{"compound": "Ti3W", "space_group": "P21/m", "method": "DFT-r2SCAN", "average Bader volume of Ti [Å^3]": 14.5, "average Bader volume of W [Å^3]": 23.8}
{"compound": "HfSiO4", "space_group": "Cmmm, no. 65", "system": "+2.4% (010) biaxial strain, out-of-plane dimension fixed", "method": "DFT (LDA)", "electron effective mass m* [mₑ]": 0.48}
{"compound": "Pd3HfSe5", "space_group": "R3", "method": "DFT-r2SCAN", "remark": "without LO-TO splitting", "maximum zone-center phonon frequency (no LO-TO splitting) [cm⁻¹]": 219}
{"compound": "Ba2PdPH", "space_group": "P2_1/m, no. 11", "method": "r2SCAN+rVV10", "electron DOS effective mass [mₑ]": 1.1, "NC (300 K) [per cm³]": 2.8e+19, "CB1–CB2 separation [eV]": 0.26, "hole effective mass [mₑ]": 0.41, "valence band DOS mass [mₑ]": 0.80, "NV (300 K) [per cm³]": 1.8e+19}
{"compound": "Nb6WAl", "space_group": "Amm2, no. 38", "method": "DFT-r2SCAN", "bulk resistivity times mean free path along the axis where the product is largest [×10⁻¹⁶ Ω m²]": 20.2}
{"compound": "MoGa4", "space_group": "Im-3m, no. 229", "method": "DFT-r2SCAN", "zz component of the Mo electric-field-gradient tensor in its principal axis system [×10²¹ V/m²]": 0.00, "zz component of the Ga electric-field-gradient tensor in its principal axis system [×10²¹ V/m²]": -21.3, "EFG asymmetry parameter η at the Ga site": 0.00, "absolute value of eQV_zz/h at the gallium nucleus [MHz]": 87.9, "position of the highest-frequency peak in the gallium NQR spectrum [MHz]": 44.0}
{"compound": "Sr3CaTa2O9", "space_group": "P2_1/c, no. 14", "system": "ion: Mn2+", "method": "r2SCAN+U, scaled to measurement", "Mn²⁺ luminescence energy from r2SCAN+U [eV]": 1.83}
{"compound": "tetragonal TlInTe2", "system": "at p = 6 GPa", "method": "TASK", "calculated band gap [eV]": 0.51, "expt.": "TlInTe2 (I4/mcm) at ambient pressure: band gap 0.86 eV (indirect)"}
{"compound": "trigonal Si3N4(10-10)/cubic Ge(110)", "method": "r2SCAN+rVV10", "work of separation [J/m^2]": 1.82, "shortest nearest-neighbor distance across the interface [Å]": 1.88, "interfacial dipole energy [eV]": -0.11}
{"compound": "PbSe", "space_group": "P6_3mc, no. 186", "method": "r2SCAN+rVV10", "upper bound to the double-well depth of the polar distortion [meV per atom]": 1.0, "energy difference ΔE (non-polar reference minus polar structure) [meV per atom]": 1.0}
{"compound": "CaLa4Mg2", "space_group": "R-3m", "method": "DFT-r2SCAN", "C11 [GPa]": 52.1, "C12 [GPa]": 19.9, "C13 [GPa]": 10.8, "C33 [GPa]": 64.0, "C44 [GPa]": 12.3, "C14 [GPa]": 6.9}
{"compound": "ZnIn2SnO6", "space_group": "R3, no. 146", "method": "DFT-r2SCAN", "band gap pressure coefficient [meV/GPa]": 25.1, "calculated slope of Eg versus the natural logarithm of volume [eV]": -4.09, "calculated dE_g^dir/d ln V [eV]": -3.92, "bulk modulus (K) [GPa]": 163}
{"compound": "K3Cr(PO4)2", "space_group": "C2/m, no. 12", "method": "r2SCAN+U shifted to the HSE06 gap", "n (λ = 589 nm, E at 23° to c)": 1.67, "refractive index n for 589 nm light polarised nearly perpendicular to (010)": 1.69, "n(589 nm) at 23° from the a axis": 1.69}
{"compound": "YScV2O8", "space_group": "I-4m2, no. 119", "method": "DFT (LDA)", "harmonic mean of the directional hole effective masses [mₑ]": 4.179}
{"compound": "ScNbO4", "space_group": "I4_1/a, no. 88", "method": "DFT-r2SCAN", "electron Fröhlich coupling constant": 4.55, "polaron binding energy for electrons [meV]": 344, "hole Fröhlich parameter αh": 3.56, "polaron binding energy Ep (holes) [meV]": 264, "hole polaron effective mass [mₑ]": 5.0, "mean energy of the longitudinal polar phonons [meV]": 70}
{"compound": "SmZn5", "space_group": "P6/mmm", "method": "DFT-r2SCAN", "real part of the dielectric constant at a wavelength of 633 nm": 5.5, "ε″(633 nm)": 24}